With r2SCAN meta-GGA, we obtain for Cd3Ga2Te6 (space group C2) a magnetic moment of 0.00 μB/formula unit.
With HSEsol, we obtain for Cs2NaCrF6 (space group Fm-3m) a net magnetic moment of 3.0 μB/formula unit.
Calculations on TlCu(SeO4)(OH) (space group P21/m) with r2SCAN meta-GGA yield a magnetic moment of 0.00 μB per formula unit.
With r2SCAN meta-GGA, we obtain for SrCd (space group Pm-3m) a total magnetic moment per formula unit of 0.00 μB.
With r2SCAN meta-GGA, we obtain for EuPt4Ge2 (space group Cmmm) a magnetic moment of 7.16 μB/formula unit.
Calculations on Ba2CrNbO6 (space group Fm-3m) with PBEsol+U (remark: not the ground state) yield a magnetic moment of 3.0 μB per formula unit.
Calculations on U2Ta6N9 (space group C2/m) with r2SCAN meta-GGA yield a magnetic moment of 3.02 μB per formula unit.
Calculations on SrIr2As2 (space group P3221) with r2SCANh yield a total magnetic moment of 0.00 μB per formula unit.
With r2SCAN meta-GGA, we obtain for Ni6Ir (space group I4/mmm) a total magnetic moment of 5.07 μB/formula unit.
With r2SCAN+rVV10, we obtain for CeRhAs (space group Pnma) (remark: in its own antiferromagnetic order) a net magnetic moment of 0.00 μB/formula unit.
With r2SCAN+rVV10, we obtain for Ca4SbS2 (space group Cmcm) a total magnetic moment per formula unit of 0.00 μB.
With r2SCAN meta-GGA, we obtain for NaBaAlH6 (space group P21/c) a magnetic moment per formula unit of 0.00 μB.
With optB88-vdW, we obtain for K2CuCl4 (space group P4/mmm) (remark: not the ground state) a magnetic moment of 1.00 μB/formula unit.
With HSE06+D3, we obtain for Rb3Mg2ZnAs3 (space group Cmme) a net magnetic moment of 0.00 μB per formula unit.
With r2SCAN+U, we obtain for Sr3YNi2O8 (space group Amm2) a magnetic moment per formula unit of 1.00 μB.
Calculations on Li2CaSnS4 (space group I-42m) with r2SCAN meta-GGA yield a magnetic moment of 0.00 μB/formula unit.
With r2SCAN+rVV10, we obtain for HgTiO3 (space group R-3) a magnetic moment of 0.00 μB per formula unit.
Calculations on Mn2AlB2 MAB phase with DFT (PBEsol) (remark: other calculations of this phase find no net moment) yield a net moment of 0.64 μB/formula unit.
With HISS, we obtain for Cu2NiSiS3Te (space group Cm) (remark: another spin order may be lower) a magnetic moment of 2.0 μB per formula unit.
Calculations on BaMgRu2O8 (space group I-4) with AM05 (remark: another spin order may be lower) yield a magnetic moment of 1.62 μB/formula unit.
Calculations on Fe6BGe2 (space group P-62m) with MGGAC yield a total magnetic moment per formula unit of 13.77 μB.
Calculations on PtVTe3S (space group P3m1) with r2SCAN+SOC (remark: another spin order may be lower) yield a net moment per formula unit of 1.65 μB.
Calculations on ZrTaSb (space group Pnma) with r2SCAN meta-GGA yield a magnetic moment of 0.00 μB/formula unit.
With r2SCAN+D4, we obtain for P3N3Br6 (space group R3m) a magnetic moment per formula unit of 0.00 μB.
With DFT (PBEsol), we obtain for Tl2Bi (space group P-3m1) a magnetic moment per formula unit of 0.00 μB.
Calculations on IrPTe (space group Pca21) with HSE06+D3 yield a magnetic moment of 0.00 μB per formula unit.
Calculations on TiS3 (space group P21/m) with vdW-DF-cx yield a magnetic moment of 0.00 μB per formula unit.
Calculations on FeCoB2 (space group I-4m2) with DFT-LDA yield a magnetic moment of 1.47 μB/formula unit.
With r2SCAN+rVV10, we obtain for CsSc5Hf2S12 (space group C2/m) a net moment per formula unit of 0.00 μB.
With r2SCAN meta-GGA, we obtain for Sc3Mn8Al (space group P1) a net magnetic moment of 0.00 μB/formula unit.
With r2SCAN+rVV10, we obtain for Sr(SeH)Br (space group P63mc) a total magnetic moment of 0.00 μB/formula unit.
Calculations on CoF3 (space group C2/c) with PBE+U yield a net magnetisation per formula unit of 0.00 μB.